Computed values

Compound, Symmetry, Method, Magnitude of CQ(Zn) [MHz], Highest-frequency Zn NQR line [MHz], Electric field gradient Vzz at Al [×10²¹ V/m²], Asymmetry parameter of the electric field gradient at Al, Magnitude of CQ(Al) [MHz], Highest-frequency Al NQR line [MHz]
LaPd2ZnAl, P4/nmm, r2SCAN, 5.23, 1.57, -0.53, 0.00, 1.88, 0.564